First-principles data

Ba4La2Cu2O9 (space group P-4n2, no. 118) by r2SCAN -> mean field temperature 410 K, Curie Weiss temperature -330 K, magnon bandwidth 344 meV, fastest magnon speed 190 km/s